According to DFT-PBEsol, TiPdSi2 [P4/mmm] has a cell volume V of 55.89 Å³ and a number of atoms in the cell of 4.